| Compound | Space group | System | Theory | Geometric slab thickness excluding atomic radii [Å] | Shortest nearest-neighbor distance [Å] |
|---|---|---|---|---|---|
| CoAgK2H6 (11-20) surface | #164 | t_film = 11.2 Å | HSE06 | 10.41 | 1.549 |